formula & space group & functional & result \\
\hline
Ba$_4$Mn$_3$O$_{10}$ & Cmce, orthorhombic & r²SCAN+U & isochoric heat capacity (50 K) 68 J/(mol K); isochoric heat capacity (100 K) 155 J/(mol K); isochoric heat capacity (200 K) 275 J/(mol K); isochoric heat capacity (298 K) 338 J/(mol K); isochoric heat capacity (600 K) 398 J/(mol K); isochoric heat capacity (1000 K) 415 J/(mol K) \\
PdPt$_2$Te$_3$Se$_3$ & R3, rhombohedral & PBEsol+DMFT & electronic heat capacity coefficient γ 9.261 mJ/(mol K²) \\
AgZn$_2$ & Cm, monoclinic & r2SCAN & energy above hull 18 meV/atom; cohesive energy 1.97 eV/atom; states at Fermi level 0.23 per eV per atom; unenhanced Sommerfeld coefficient 1.62 mJ/(mol K²); density 8.71 g/cm³ \\
AgCuVO4 & I-4 & r2SCAN & vibrational entropy (50 K) 23.1 J/(mol K); vibrational entropy (100 K) 61.6 J/(mol K); vibrational entropy (200 K) 126.7 J/(mol K); vibrational entropy (298 K) 177.1 J/(mol K); vibrational entropy (600 K) 282.1 J/(mol K); vibrational entropy (1000 K) 367.5 J/(mol K) \\